[RPBE] tetragonal Sc₂Hf₅NbN₈ [I4/mmm, tetragonal], (110) surface plane: OH adsorption energy (RPBE) = -1.50 eV, CO adsorption energy (RPBE) = -1.29 eV, DFT-RPBE adsorption energy of OH relative to that of CO = -0.22 eV